Sr2PdO4 (space group I4/mmm); r2SCAN, with independent particles; optical constant k of the film at 248 nm 1.08; refractive index n of the film at 248 nm 1.66